Computed values

[r²SCAN+rVV10] MnCrTe3 (R-3): E above hull = 31 meV per atom, energy of cohesion = 3.38 eV atom⁻¹, DOS at the Fermi level = 0.28 per eV per atom, unrenormalised electronic heat capacity coefficient = 3.25 mJ/(mol K²), ρ = 6.32 g/cm^3, SOC-corrected formation energy = -0.435 eV atom⁻¹